Computed values

Formula, Space group, System, Functional, Remark, Result, observed
Ba2MgAg3Sn4, P-4m2, -, r2SCAN, -, density of states at the Fermi level with spin-orbit coupling 0.41 per eV per atom, -
Ta3Mo7, C2/m, -, r2SCAN, -, 5d-projected local density of states at the Fermi level per eV per tantalum atom 0.29; 4d-projected local density of states at the Fermi level per eV per molybdenum atom 0.41, -
NaZnFe2(PO4)3, P2_12_12_1, -, r²SCAN+U, -, Θ_CW -64 K, -
Na3DyCl6, P2_1/c, -, r²SCAN+rVV10, -, splitting of the top two valence bands 0.00 eV, -
CeCr2Si2C(101) surface, P4/mmm, -, r2SCAN, -, work function 4.32 eV, -
YScO3, Ibca, -, r2SCAN, -, crystal density 4.51 g/cm³; energy above the lowest-energy combination of other phases 38 meV/atom; cohesive energy 7.16 eV atom⁻¹, "YScO3 (perovskite, Pnma): density 4.931 g/cm³ (from unit-cell volume)"
Sr2RhIr, Amm2, -, r2SCAN, -, 4d-projected local density of states at the Fermi level per eV per strontium atom 0.22; 4d-projected local density of states at the Fermi level per eV per rhodium atom 0.55; 5d-projected local density of states at the Fermi level per eV per iridium atom 0.55, -
Cd2Zn2Te3Se, C2, electrons as charge carriers, r²SCAN + SOC, -, maximum power factor per unit relaxation time (PF/τ) at room temperature 1.2 ×10¹⁰ W/(m K² s); maximum power factor per unit relaxation time (PF/τ) at 600 K 3.4 ×10¹⁰ W/(m K² s); maximum power factor per unit relaxation time (PF/τ) at 900 K 6.5 ×10¹⁰ W/(m K² s), -
MnWO4, P2/c, -, r2SCAN, -, site-resolved spin magnetic moment of Mn 4.08 Bohr magnetons, ordered moment 4.42 μB (for Mn)
Ir2S3, Pbcn, at 300 K, r2SCAN, -, "κ_L,a 22 W/m·K; κ_L along b 31 W/m·K; c-axis lattice thermal conductivity 30 W/m·K", -
C6H4N4O3Zn, P21/c, "Cl on O's site, site 4e at 0.29 0.55 0.7", r²SCAN+rVV10 with HSE06 band edges, -, ε(+1/0) − E_v 1.31 eV; E_c − ε(+1/0) 2.91 eV; ε(0/-1) − E_v 1.77 eV; E_c − ε(0/-1) 2.45 eV, -
CaNiSn, P4/nmm, -2% uniaxial strain parallel to [001], r2SCAN, -, cell volume per atom 22.2 Å³/atom, -
CaAc4S7, Cm, -, r²SCAN+rVV10, -, zz component of the Ca electric-field-gradient tensor in its principal axis system -1.04 ×10²¹ V/m²; asymmetry parameter η of the Ca EFG tensor 0.60; magnitude of e²qQ/h at the Ca site 1.03 MHz; position of the highest-frequency peak in the calcium NQR spectrum 0.212 MHz, -
Cs2Ca2TeO6, C2/m, -, HSE06, -, "calculated smallest direct band-gap energy E_g,dir 4.67 eV", -
Li2EuGeS4(101) surface, I-42m, a half-occupied layer of Eu termination above S, r2SCAN, -, mean in-plane tensile surface stress 0.1 N/m, -
LuTiO3 perovskite, -, -, r²SCAN+U, -, electron effective mass 3.10 mₑ, -
Mg3MnNi2(100) surface, Fd-3m, a half-occupied layer of Mn termination above 2 Ni, r2SCAN, -, surface formation energy 1.41 J m-2, -
Hf2Co2Ir2ZnAl, P-4m2, -, r2SCAN, -, logarithmic derivative of the magnetic moment with respect to volume 1.63; modulus of hydrostatic compression 190 GPa, -
CaCePt2As2, P-3m1, -, r2SCAN, -, "occupation n_5d per Ce atom 2.0; cerium 5d band centre (filled states only, Fermi level at zero) -3.02 eV; occupation n_4f per Ce atom 1.2; cerium 4f band centre (filled states only, Fermi level at zero) -0.36 eV; occupation n_5d per Pt atom 9.1; platinum 5d band centre (filled states only, Fermi level at zero) -3.33 eV", -
Hf4Mn3Cu, Pmmm, -, r2SCAN, -, calculated energy gap including spin-orbit interaction 0.00 eV, -
MnZrSnO6, P4_2nm, 300 K, r²SCAN+U, -, frequency below which phonons contribute 50% of κ_L in 100 nm grains 112 cm-1; frequency below which phonons contribute 90% of κ_L in 100 nm grains 256 cm-1, -
LaSbS2F2, Pmn2_1, -, HSE06+D3(BJ), -, lowest optical phonon frequency at Γ (imaginary shown as negative) -73.41 cm-1, -
Ra3SrBi2O9, P-3m1, -, r²SCAN + SOC, -, spin splitting of the valence band 0.00 meV; coefficient α of the SOC-induced valence-band spin splitting 0.00 eV Å; spin splitting Δ_CB 0.00 meV; spin-splitting coefficient α_CB 0.00 eV Å, -
Ba3SrMg2Si4O14, Cm, -, rigid-ion Morse (force field), -, formation energy referenced to the P-421m phases of Ba2MgSi2O7 and Sr2MgSi2O7 -0.963 meV/atom, -
GeAsS, Pnna, 600 K, r²SCAN+rVV10, -, "median group velocity v_g of the heat carriers in the most thermally resistive direction 1.3 km s⁻¹; median τ_ph (heat carriers, lowest-κ direction) 31 ps", -
YNiPt, P-62m, -, r2SCAN, -, average Bader charge of Y 1.71 e; average Bader charge of Ni -0.49 e; average Bader charge of Pt -1.22 e, -
Rb(H2SO4)(HSO4), P2_1/c, -, r2SCAN, -, shear modulus G 7.8 GPa; modulus of elasticity 20.2 GPa; transverse contraction ratio 0.29; crystal density 2.58 g/cm³; modulus of hydrostatic compression 15.7 GPa; universal anisotropy factor A_U 0.48, -
RbBiGeS4, P2_1/c, -, HSE06, -, calculated bandgap energy 2.73 eV, RbBiGeS4 (monoclinic): band gap 2.23 eV
Pt6Ge2S, P-62m, -, WC, doubtful: it includes the strain energy of another functional's geometry, ΔE_f -0.17 eV atom⁻¹, -
Pd2CuSb, Fm-3m, -, r2SCAN, -, cell volume per atom 15.7 Å³/atom, -
MoO3-II, -, 600 K, r²SCAN+rVV10, -, lattice thermal conductivity κ_L 4.8 W/m·K; isotopically pure κ_ph 4.8 W/m·K; lattice thermal conductivity at a grain size of 100 nm 4.1 W/m·K; thermal diffusivity of the lattice 1.6 mm²/s; constant-volume volumetric heat capacity ρc_v 3.01 MJ/(m³ K); heat-capacity-weighted anharmonic linewidth (% of frequency) 4.4, -
IrPt2Ga8, C2/m, -, r2SCAN, -, imaginary part of the interband dielectric function at 0.5 eV 66; imaginary part of the interband dielectric function at 0.75 eV 51; imaginary part of the interband dielectric function at 1 eV 40; imaginary part of the interband dielectric function at 1.25 eV 31; imaginary part of the interband dielectric function at 1.5 eV 23; imaginary part of the interband dielectric function at 2 eV 19, -